First-principles data

| crystal | space group | method | result |
|---|---|---|---|
| SrCa3Ag4 | P4/mmm | r²SCAN | interband part of Im ε(ω) at a photon energy of 0.5 eV 11; interband part of Im ε(ω) at a photon energy of 0.75 eV 3.8; interband part of Im ε(ω) at a photon energy of 1 eV 3.3; interband part of Im ε(ω) at a photon energy of 1.25 eV 4.3; interband part of Im ε(ω) at a photon energy of 1.5 eV 6.1; interband part of Im ε(ω) at a photon energy of 2 eV 10 |
| Sc3NiIr2 | Cmmm | r²SCAN | maximum ρλ over the transport axes 23.5 ×10⁻¹⁶ Ω m² |